First-principles data

Task: estimate the r2SCAN+rVV10 result for Ag12Cd5AlSn5MoTe12Se12 [C2].
Answer: energy of formation -0.27 eV per atom

Q: What does HSE06 hybrid DFT give for Ba3IrO6 [C2/m] (+1.2% biaxial strain in the (010) plane)?
A: The calculated band gap is 1.67 eV.

Q: What does r2SCAN meta-GGA give for γ-Rh2Zn11?
A: The plasma energy is 4.6 eV, the root mean square Fermi speed is 0.65 ×10⁶ m/s, the states of both spins at Fermi level is 0.27 per eV per atom, the electron phonon coupling lambda is 0.41, the transport electron phonon coupling is 0.42 and the phonon energy below which half of the transport coupling lies is 13 meV.

Task: estimate the Boltzmann equation in r2SCAN+U result for columbite-type nickel(II) niobate.
Answer: share of the lattice thermal conductivity that is tunnelling between modes at 300 K by the Boltzmann equation in r2SCAN+U 9.00 % and mean width of the phonons, as a share of their frequency, at 300 K by the Boltzmann equation in r2SCAN+U 1.80 %

Q: What does r2SCAN meta-GGA give for InB3AsPSb2 [P1] (remark: doubtful: the gap is so narrow that the bands may be inverted)?
A: The hole mass (harmonic mean over directions) is 0.191 m_e.

Task: estimate the r2SCAN meta-GGA result for Hf3Ti3NiSb2 [P-62m].
Answer: field gradient Vzz (Hf) 13.8 ×10²¹ V/m², field gradient's asymmetry (Hf) 0.90, quadrupole coupling size (Hf) 1126 MHz, highest NQR line (Hf) 220 MHz, field gradient Vzz (Ti) -1.15 ×10²¹ V/m² and field gradient's asymmetry (Ti) 0.76

Q: What does r2SCAN meta-GGA give for Ta2Mn3Ru [P63/mmc]?
A: The largest spin moment within a sphere is 2.60 μB and the best other order less best altermagnet is -51 meV per magnetic atom.

Q: What does r2SCAN meta-GGA give for the (0001) surface of MgTi4C2N3 [P3m1]?
A: The surface energy is 1.87 J/m².

Q: What does r2SCAN meta-GGA give for Ba2Cu3AlGe4 [P-4m2]?
A: The plasma frequency is 4.15 eV, the rms Fermi velocity is 5.91 ×10⁵ m/s, the resistivity times mean free path is 18.5 ×10⁻¹⁶ Ω m², the lowest plasma frequency is 2.25 eV, the highest plasma frequency is 4.83 eV and the resistivity times mean free path along best axis is 14.1 ×10⁻¹⁶ Ω m².

Q: What does DFT (PBEsol) give for Ba2LaNbO6 [I4/m]?
A: The calculated smallest direct gap is 3.263 eV.

Q: What does r2SCAN+rVV10 give for Pt3Se4 [R-3m]?
A: The permittivity at 633 nm (ε1) is -1.6 and the permittivity at 633 nm (ε2) is 25.

Q: What does r2SCAN+rVV10 give for K4SrCl6 [R-3c]?
A: The mean Bader charge (K) is 0.87 e, the mean Bader charge (Sr) is 1.57 e and the mean Bader charge (Cl) is -0.84 e.

Q: What does HSEsol+SOC give for ordered Sc2P0.5As0.5Bi [P2/m] (at 0.5 GPa)?
A: The volume is 22.1 Å³ per atom.

Q: What does r2SCAN+U give for BaYCo4O7 [Cmc21]?
A: The hole mass (along a) is 2.4 m_e and the hole mass (along c) is 5.4 m_e.

Task: estimate the r2SCAN meta-GGA result for a neutral erbium monovacancy in ErRh3B [Pm-3m] (Er-rich).
Answer: unrelaxed formation energy 6.73 eV

Task: estimate the r2SCAN+rVV10 result for SiP2Se6 [R3].
Answer: bulk over shear modulus 1.50, longitudinal sound speed 3.34 km/s, transverse sound speed 1.98 km/s, mean sound speed 2.20 km/s, Debye temperature 226 K and minimum lattice thermal conductivity 0.48 W/(m K)

Task: estimate the r2SCAN meta-GGA result for protoamphibole Mg7Si8O22F2.
Answer: bulk modulus 94 GPa

Q: What does r2SCAN+rVV10 give for the (0001) surface of tantalum(IV) telluride (TaTe2) [P-62c]?
A: The work function is 5.10 eV.

Q: What does HSE06 hybrid DFT give for the oxygen 1s core state in Zn2SiO5 [Imm2]?
A: The binding energy from the valence band top is 529.03 eV.

Q: What does r2SCAN meta-GGA give for PtPd2Ge4(11-20) [R-3m] (5.9 Å film)?
A: The work function is 4.71 eV.

Q: What does r2SCAN meta-GGA give for TaTi2W3 [P4/mmm]?
A: The lowest optical phonon at the zone centre (negative if imaginary) is 59.10 cm⁻¹.

Task: estimate the HISS result for ordered ZnGa0.5Al0.5 [C2/m] (at 12 GPa).
Answer: lowest optical phonon at the zone centre (negative if imaginary) 97.40 cm⁻¹

Q: What does r2SCAN+U give for LiY2MoO6 [P21/c]?
A: The volume is 11.5 Å³ per atom.

Task: estimate the r2SCAN meta-GGA result for Pt3Au [R-3m].
Answer: interband ε2 (0.5 eV) 125, interband ε2 (0.75 eV) 72, interband ε2 (1 eV) 43, interband ε2 (1.25 eV) 31, interband ε2 (1.5 eV) 26 and interband ε2 (2 eV) 20